Computed values

| Formula | Space group | Method | Result |
|---|---|---|---|
| actinium oxide | P-3m1 | r²SCAN | nearest-neighbour bond length d(Ac–O) 2.46 Å |
| MgPtIn2 intermetallic | Cmcm | r²SCAN | absolute value of the nuclear quadrupole coupling constant of indium 91.1 MHz; highest nuclear quadrupole resonance frequency of indium 14.1 MHz |